First-principles data

A nickel dopant on an aluminum site (Ni<sub>Al</sub>) in a-Al<sub>25</sub>Hf<sub>12.5</sub>O<sub>62.5</sub> (at.%) (site-averaged) was studied in hybrid DFT (HSE06) (remark: this method missed its lab check; a learned potential made the glass; only 2 of 6 sites gave a value), where its vertical level above valence band (charge 0 to +1) equals -0.18 eV and its vertical level below conduction band (charge 0 to +1) equals 5.91 eV.